{"formula": "Ti5CrSn2O", "sg": "Cm", "xc": "PBEsol+DMFT", "Sommerfeld constant [mJ/(mol K²)]": 23.400}
{"formula": "tetragonal TiNiPt₆", "sg": "P4/mmm", "xc": "r²SCAN", "energy above hull (E_hull) [meV atom⁻¹]": 0.0, "cohesive energy [eV atom⁻¹]": 5.96, "electronic DOS g(EF) [per eV per atom]": 0.95, "unrenormalised electronic heat capacity coefficient [mJ/(mol K²)]": 17.92, "calculated density [g/cm³]": 18.05, "energy of formation including the spin-orbit interaction [eV atom⁻¹]": -0.514}
{"formula": "tetragonal CaTaNbIr₃", "sg": "I4/mmm", "xc": "PBEsol+DMFT", "Sommerfeld constant [mJ/(mol K²)]": 11.790}
{"formula": "monoclinic Lu(OH)₂Cl", "sg": "P2₁/m", "xc": "r2SCAN+rVV10", "vib. entropy (50 K) [J/(mol K)]": 9.0, "vib. entropy (100 K) [J/(mol K)]": 29.4, "vib. entropy (200 K) [J/(mol K)]": 71.4, "vib. entropy (298 K) [J/(mol K)]": 106.8, "vib. entropy (600 K) [J/(mol K)]": 184.8, "vib. entropy (1000 K) [J/(mol K)]": 249.0}
{"formula": "rhombohedral Fe₄Co₃", "sg": "R3̄m", "xc": "r²SCAN", "energy above hull (E_hull) [meV atom⁻¹]": 89, "cohesive energy [eV atom⁻¹]": 4.80, "electronic DOS g(EF) [per eV per atom]": 0.47, "unrenormalised electronic heat capacity coefficient [mJ/(mol K²)]": 7.77, "calculated density [g/cm³]": 8.33}
{"formula": "tetragonal ordered CuGa₀.₅Al₀.₅S₂", "sg": "I4̄2m", "xc": "r²SCAN", "Cv(50 K) [J/(mol K)]": 22.0, "Cv(100 K) [J/(mol K)]": 47.6, "Cv(200 K) [J/(mol K)]": 76.8, "Cv(298 K) [J/(mol K)]": 88.0, "Cv(600 K) [J/(mol K)]": 96.4, "Cv(1000 K) [J/(mol K)]": 98.4}
{"formula": "MgPd2In", "sg": "P4/mmm", "xc": "r²SCAN", "energy above hull (E_hull) [meV atom⁻¹]": 12, "cohesive energy [eV atom⁻¹]": 3.77, "electronic DOS g(EF) [per eV per atom]": 0.35, "unrenormalised electronic heat capacity coefficient [mJ/(mol K²)]": 3.36, "calculated density [g/cm³]": 8.80}
{"formula": "monoclinic BaLa₈Ir₅", "sg": "C2/m", "xc": "r²SCAN", "energy above hull (E_hull) [meV atom⁻¹]": 16, "cohesive energy [eV atom⁻¹]": 5.60, "electronic DOS g(EF) [per eV per atom]": 0.73, "unrenormalised electronic heat capacity coefficient [mJ/(mol K²)]": 24.1, "calculated density [g/cm³]": 7.71, "energy of formation including the spin-orbit interaction [eV atom⁻¹]": -0.634}
{"formula": "hexagonal PuRhGa", "sg": "P6̄2m", "xc": "r²SCAN", "energy above hull (E_hull) [meV atom⁻¹]": 0.0, "cohesive energy [eV atom⁻¹]": 4.61, "electronic DOS g(EF) [per eV per atom]": 1.06, "unrenormalised electronic heat capacity coefficient [mJ/(mol K²)]": 7.50, "calculated density [g/cm³]": 12.12, "energy of formation including the spin-orbit interaction [eV atom⁻¹]": -0.790}
{"formula": "Cu2STe", "sg": "I-42d", "case": "(110) surface, 3.9 Å film", "xc": "PBEsol+DMFT", "Sommerfeld constant [mJ/(mol K²)]": 10.908}
{"formula": "tetragonal La₃YBi₂", "sg": "P4̄m2", "xc": "r2SCAN+rVV10", "energy above hull (E_hull) [meV atom⁻¹]": 44, "cohesive energy [eV atom⁻¹]": 4.54, "electronic DOS g(EF) [per eV per atom]": 0.76, "unrenormalised electronic heat capacity coefficient [mJ/(mol K²)]": 10.74, "calculated density [g/cm³]": 7.62, "energy of formation including the spin-orbit interaction [eV atom⁻¹]": -0.836}
{"formula": "rhombohedral rhodium sulphate (Rh2(SO4)3)", "sg": "R3̄", "xc": "r²SCAN", "Cv(50 K) [J/(mol K)]": 39, "Cv(100 K) [J/(mol K)]": 104, "Cv(200 K) [J/(mol K)]": 201, "Cv(298 K) [J/(mol K)]": 265, "Cv(600 K) [J/(mol K)]": 360, "Cv(1000 K) [J/(mol K)]": 398}
{"formula": "amorphous N40Si36W24", "xc": "r²SCAN", "remark": "a learned potential made the glass; the alloy has partly unmixed", "electronic DOS g(EF) [per eV per atom]": 0.18, "γ_band [×10⁻⁴ k_B/K per atom]": 0.51}
{"formula": "tetragonal ZrRh₂Ag", "sg": "P4/mmm", "xc": "r²SCAN", "energy above hull (E_hull) [meV atom⁻¹]": 84, "cohesive energy [eV atom⁻¹]": 5.39, "electronic DOS g(EF) [per eV per atom]": 0.78, "unrenormalised electronic heat capacity coefficient [mJ/(mol K²)]": 7.40, "calculated density [g/cm³]": 10.53}
{"formula": "Ge₀.₅S₀.₅ glass", "xc": "r2SCAN+rVV10", "remark": "a learned potential made the glass", "phonon contribution to the entropy at 300 K [k_B per atom]": 3.98, "zero-point vibrational energy (ZPVE) [meV atom⁻¹]": 36.0}
{"formula": "tetragonal WNi₆Zn", "sg": "P4/mmm", "xc": "r²SCAN", "energy above hull (E_hull) [meV atom⁻¹]": 0.0, "cohesive energy [eV atom⁻¹]": 4.80, "electronic DOS g(EF) [per eV per atom]": 0.14, "unrenormalised electronic heat capacity coefficient [mJ/(mol K²)]": 2.72, "calculated density [g/cm³]": 11.08, "energy of formation including the spin-orbit interaction [eV atom⁻¹]": -0.123}
{"formula": "orthorhombic Y₂Cu₂Sn", "sg": "Immm", "xc": "r²SCAN", "energy above hull (E_hull) [meV atom⁻¹]": 78, "cohesive energy [eV atom⁻¹]": 4.33, "electronic DOS g(EF) [per eV per atom]": 0.67, "unrenormalised electronic heat capacity coefficient [mJ/(mol K²)]": 7.85, "calculated density [g/cm³]": 6.68, "energy of formation including the spin-orbit interaction [eV atom⁻¹]": -0.470}
{"formula": "rhombohedral Ba₂CoB₆O₁₂", "sg": "R3̄", "xc": "r2SCAN+U", "vib. entropy (50 K) [J/(mol K)]": 27, "vib. entropy (100 K) [J/(mol K)]": 99, "vib. entropy (200 K) [J/(mol K)]": 235, "vib. entropy (298 K) [J/(mol K)]": 346, "vib. entropy (600 K) [J/(mol K)]": 607, "vib. entropy (1000 K) [J/(mol K)]": 840}
{"formula": "ThAgIn", "sg": "P63/mmc", "xc": "r²SCAN", "energy above hull (E_hull) [meV atom⁻¹]": 16, "cohesive energy [eV atom⁻¹]": 4.06, "electronic DOS g(EF) [per eV per atom]": 0.73, "unrenormalised electronic heat capacity coefficient [mJ/(mol K²)]": 5.13, "calculated density [g/cm³]": 10.2, "energy of formation including the spin-orbit interaction [eV atom⁻¹]": -0.320}
{"formula": "tetragonal Pd₈In₂Se", "sg": "P4/mmm", "xc": "r²SCAN", "Cv(50 K) [J/(mol K)]": 107, "Cv(100 K) [J/(mol K)]": 205, "Cv(200 K) [J/(mol K)]": 253, "Cv(298 K) [J/(mol K)]": 265, "Cv(600 K) [J/(mol K)]": 272, "Cv(1000 K) [J/(mol K)]": 274}
{"formula": "tetragonal Ti₂Cu₃", "sg": "P4/nmm", "case": "(001) in-plane biaxial strain of +2.4%", "xc": "PBEsol+DMFT", "Sommerfeld constant [mJ/(mol K²)]": 13.520}
{"formula": "Sc4In3Si", "sg": "Pmm2", "xc": "r²SCAN", "energy above hull (E_hull) [meV atom⁻¹]": 138, "cohesive energy [eV atom⁻¹]": 3.99, "electronic DOS g(EF) [per eV per atom]": 0.82, "unrenormalised electronic heat capacity coefficient [mJ/(mol K²)]": 15.44, "calculated density [g/cm³]": 5.05}
{"formula": "La4CuN2", "sg": "Cmcm", "xc": "r²SCAN", "energy above hull (E_hull) [meV atom⁻¹]": 86, "cohesive energy [eV atom⁻¹]": 5.03, "electronic DOS g(EF) [per eV per atom]": 0.61, "unrenormalised electronic heat capacity coefficient [mJ/(mol K²)]": 10.15, "calculated density [g/cm³]": 6.66}
{"formula": "rhombohedral Ra₄LaMn₃O₁₂", "sg": "R3̄m", "xc": "r2SCAN+U", "energy above hull (E_hull) [meV atom⁻¹]": 24, "electronic DOS g(EF) [per eV per atom]": 0.58, "unrenormalised electronic heat capacity coefficient [mJ/(mol K²)]": 27.6, "calculated density [g/cm³]": 7.71, "energy of formation including the spin-orbit interaction [eV atom⁻¹]": -2.605}